Task: estimate the DFT (LDA) result for lead disulfide (PbS2) [Pnnm].
Answer: cell volume (6 atoms) 155.4 Å³ and volume per atom 25.90 Å³

Task: estimate the DFT-r2SCAN result for Ti6O11 [C2/m].
Answer: cell volume (Z = 4) 879.9 Å³

Task: estimate the r²SCAN+rVV10 result for PbCu2CdTe2S2 [C2].
Answer: cell volume (Z = 2) 413.6 Å³

Q: What does DFT-r2SCAN give for lutetium orthotantalate (LuTaO4) [P21]?
A: The cell volume (Z = 2) is 139.6 Å³ and the volume per atom is 11.63 Å³.